Calculated properties

Ba$_2$CaIn$_2$P$_4$ (C2/m, #12), (100) surface, top layer P, then In; r2SCAN+rVV10; surface energy per unit area: 0.86 J/m2
Heusler Rh$_2$MnGe (Fm-3m, #225), (221) surface; r²SCAN; surface energy per unit area: 1.78 J/m2
GaGeTe (P63mc), (10-15) surface; r2SCAN+D4 (remark: may be polar); surface energy per unit area: 0.73 J/m2
NaAu$_2$Al$_2$ (P4/nmm, #129), (112) surface; r²SCAN; surface energy per unit area: 0.79 J/m2
MgAuSb (F-43m, #216), (110) surface, 13.7 Å film; r2SCAN+D3(BJ); surface energy per unit area: 0.90 J/m2
ScCoGa$_5$ (P4/mmm, #123), (112) surface, no spin; r²SCAN; surface energy per unit area: 1.24 J/m2
AgMnPO4 (P-1), (001) surface, ending in O over P; r2SCAN+U; surface energy per unit area: 0.65 J/m2
CuGe$_2$As$_3$ (Cc, #9), (001) surface; PBEsol; surface energy per unit area: 0.70 J/m2
Cs$_4$Tl$_2$O (R-3m, #166), (01-12) surface; r²SCAN; surface energy per unit area: 0.10 J/m2
FeSbSe (P21/c), (010) surface, 9.0 Å film; r²SCAN; surface energy per unit area: 0.97 J/m2
Ba$_3$SiO (Pnma, #62), (120) surface; r2SCAN+rVV10 (remark: perhaps lowered by a distortion); surface energy per unit area: 0.67 J/m2
Hf$_2$Ti$_3$CN$_4$ (I4mm, #107), (110) surface, 4.4 Å film; r2SCAN+SOC (remark: doubtful: it includes the strain energy of another functional's geometry); surface energy per unit area: 1.63 J/m2
monoclinic HfNbO3N(001) surface (P21); r²SCAN; surface energy per unit area: 1.53 J/m2
Ta$_2$Be (I4/mcm, #140), (312) surface; r²SCAN; surface energy per unit area: 3.05 J/m2
RuNi$_5$ (Pmmn, #59), (010) surface, 3.7 Å film; PET-OMat-S (machine-learned potential); surface energy per unit area: 2.26 J/m2
Cu$_2$GeSb$_2$S$_6$ (Cm, #8), (010) surface; r2SCAN+rVV10 (remark: perhaps lowered by a distortion); surface energy per unit area: 0.85 J/m2